First-principles data

compound & symmetry & system & method & result \\
\hline
Ti3SeBr7 & P3m1 & - & r2SCAN+rVV10 & density 4.56 g/cm^3; decomposition energy (negative if stable) -22 meV per atom; E_coh 3.98 eV/atom \\
Ru-Pd-Al compound RuPdAl2 & Fm-3m & - & PBEsol & density 8.07 g/cm^3; Fermi-level density of states 0.36 per eV per atom \\
HfNi2Be3 & P6/mmm & no spin & PBE & density 7.97 g/cm^3; E_coh 4.96 eV/atom; Fermi-level density of states 0.72 per eV per atom \\
RbTl4Cl5 & R-3m & - & r2SCAN+rVV10 & density 6.48 g/cm^3; decomposition energy (negative if stable) 1 meV per atom; E_coh 3.11 eV/atom \\
Cu3MnO4 (copper manganese oxide) & P4_2/mmc & - & r2SCAN+U & density 5.66 g/cm^3; decomposition energy (negative if stable) 100 meV per atom \\
Au3NbTe4 & P63/mmc & - & r²SCAN & density 9.85 g/cm^3; decomposition energy (negative if stable) 243 meV per atom; E_coh 3.28 eV/atom; Fermi-level density of states 0.45 per eV per atom \\
La5NiSe4 & R-3m & - & r2SCAN+rVV10 & density 6.41 g/cm^3; decomposition energy (negative if stable) 39 meV per atom; E_coh 5.52 eV/atom; Fermi-level density of states 0.59 per eV per atom \\
ordered Rb0.75Na0.25Ge & P-4m2 & - & r²SCAN & density 3.17 g/cm^3; decomposition energy (negative if stable) 123 meV per atom; E_coh 2.51 eV/atom \\
V2SiC & P6_3/mmc & - & r²SCAN & density 5.27 g/cm^3; decomposition energy (negative if stable) 14 meV per atom; E_coh 5.99 eV/atom; Fermi-level density of states 0.48 per eV per atom \\
Aurivillius-phase barium bismuth tantalate & I4/mmm & - & r²SCAN & density 9.18 g/cm^3; decomposition energy (negative if stable) 17 meV per atom; E_coh 5.99 eV/atom \\
KLi2Be3P3 & P63/mmc & - & r2SCAN+rVV10 & density 2.00 g/cm^3; decomposition energy (negative if stable) 30 meV per atom; E_coh 3.55 eV/atom \\
CaNi2Ge2 (calcium nickel germanide) & I4/mmm & - & r²SCAN & density 6.15 g/cm^3; decomposition energy (negative if stable) -43 meV per atom; E_coh 4.39 eV/atom; Fermi-level density of states 0.58 per eV per atom \\